Simulation summary

Rb2MoO4 (space group Fddd) by DFT-r2SCAN → unit-cell volume 1220 Å³, number of formula units Z 8
Cs2CaF4 (space group I4/mmm) by r²SCAN+rVV10 → unit-cell volume 292.9 Å³, number of atoms in the cell 14
cubic RbCaI3 (space group #221) by DFT-r2SCAN → cell volume (Z = 1) 232.9 Å³, volume per atom 46.58 Å³
cubic Nb7Bi (space group #200) by DFT-r2SCAN → unit-cell volume (8 atoms) 150.8 Å³
orthorhombic In2Al2PAs3 (space group #65) by rMS-RPBEl → unit cell volume (16 atoms) 326.0 Å³, volume per atom 20.38 Å³
CsRb2LiF4 (space group Imm2) by DFT-HSE06 → volume of the unit cell 332.9 Å³, number of formula units Z 2
YScSe (space group P4/nmm) by DFT-PBEsol → volume of the conventional unit cell (Z = 2) 126.4 Å³
rhombohedral NaLaHf2O6 (space group #146) by SCAN+rVV10 (remark: doubtful) → unit-cell volume (hexagonal axes, 30 atoms) 388.7 Å³, volume per atom 12.96 Å³
rhombohedral CdTi2C (space group #160) by rev-vdW-DF2 → unit cell volume (hexagonal axes) 178.4 Å³, number of atoms in the cell 12
orthorhombic lutetium orthoaluminate (LuAlO3) (space group #63) by DFT-r2SCAN → unit cell volume 724.8 Å³, number of atoms in the cell 60
tetragonal Zr4Co4Si7 (space group #139) by DFT-r2SCAN → cell volume V 835.8 Å³, number of formula units Z 4
NaVS2 (space group P-3m1) by DFT-PBE → unit-cell volume (Z = 1) 73.34 Å³, volume per atom 18.33 Å³